First-principles data

Crystal; Symmetry; Case; Method; Remark; Result
Ir3Fe2Ni2; Cmcm, no. 63; -; PET-OMat-S (machine-learned potential); -; "Hill-averaged shear modulus GH 117.7 GPa; VRH Young's modulus 297.2 GPa; highest Gamma-point phonon wavenumber of the calculated cell 264.2 cm-1; alloy formation enthalpy from the I4/mmm parent compounds Ir3Ni4 and Ir3Fe4 -39.13 meV per atom; ν_VRH 0.262; longitudinal sound velocity vl (polycrystalline) 4.938 km/s"
Zn2SeCl2; C2/m, no. 12; -; HSE06+D3(BJ); -; calculated VBM–CBM gap 1.5 eV
hexagonal Co(0001) with a tetragonal In(101) overlayer; -; -; r²SCAN+rVV10; -; "ideal work of separation (W_sep) 2.38 J/m^2; closest atomic contact across the interface 2.59 Å; work function of In minus that of Co -1.07 eV"
TaV2N; C2/m; -; LDA; -; "density of states N(E) averaged over approximately EF ± 0.2 eV 0.630 states/eV per atom; mean magnitude of the group velocity on the Fermi surface 3.070 10⁵ m/s"
GeAsP; P21; electrons; HSE06 + SOC; -; "Seebeck coefficient α for a doping density of 1e+18/cm³ at 600 K -535 μV K⁻¹; Seebeck coefficient α for a doping density of 1e+19/cm³ at 600 K -339 μV K⁻¹; Seebeck coefficient α for a doping density of 1e+20/cm³ at 600 K -160 μV K⁻¹; Seebeck coefficient α for a doping density of 1e+21/cm³ at 600 K -58 μV K⁻¹"
ScMnGe; Pnma, no. 62; -; r²SCAN; -; volume per atom 17 A^3/atom
Ba2IrGaN; P4/mmm, no. 123; Sr incorporated on the Ba sublattice (Sr_Ba), 1 of 12 replaced; LDA; -; density of states N(E) averaged over approximately EF ± 0.4 eV 0.584 states/eV per atom
Al2SiO5; Pnnm, no. 58; O vacancy (V_O), 4g (0.08, 0.14, 0); r²SCAN with HSE06 band edges; further charges may be stable; "ZPL for capture of a valence-band hole (initial charge state +1) 3.49 eV; E_rel (h⁺ capture at q = +1) 2.48 eV; mean phonon energy Eph for capture of a hole by the +1 charge state 54 meV; lower bound on the Huang–Rhys factor S for hole capture in charge state +1 45.7; classical activation barrier to radiationless hole capture at a centre of charge +1 0.10 eV; peak emission energy Eem for hole capture at charge +1 (if radiative) 1.02 eV"
ZnGa8Al6; P-3; -; r²SCAN; -; "plasma frequency 6.54 eV; RMS Fermi velocity 9.69 ×10⁵ m/s; bulk resistivity × electron mean free path 11.9 ×10⁻¹⁶ Ω m²; smallest principal plasma frequency 5.86 eV; max. plasma freq. 7.72 eV; best-axis ρλ 8.99 ×10⁻¹⁶ Ω m²"
HfZr2InC; P4/mmm; -; r²SCAN; -; volume per atom 19 A^3/atom
Zr4MnFe3; P4/mmm, no. 123; -; r²SCAN; -; "L* 75; a* -1; yellowness (b*) 0.00; C*ab 1"
Mo2Ga4Al3; C2/m, no. 12; -; r²SCAN; -; "molybdenum 4d density of states at the Fermi energy per eV per molybdenum atom 0.88; gallium 4s density of states at the Fermi energy per eV per gallium atom 0.072; gallium 4p density of states at the Fermi energy per eV per gallium atom 0.14; aluminum 3p density of states at the Fermi energy per eV per aluminum atom 0.18"